A H interstitial in copper selenophosphate [I-42m, No. 121] (Δμ at the growth limit of lowest defect ΔHf) was studied in r2SCAN with HSE06 band edges, where its E_form at the VBM (q = +1) equals 1.25 eV and its E_form at the VBM (q = -1) equals 2.18 eV.
Within r2SCAN with HSE06 band edges, Mg vacancy in Mg2CdZnS4 [I-42m] (in the growth that favours it most) is found to have an E_form at the VBM (q = +4) of 0.69 eV, an E_form at the VBM (q = +3) of 0.70 eV, an E_form at the VBM (q = +2) of 0.77 eV, an E_form at the VBM (q = +1) of 1.96 eV, an E_form at the VBM (q = 0) of 2.67 eV and an E_form at the VBM (q = -1) of 3.74 eV.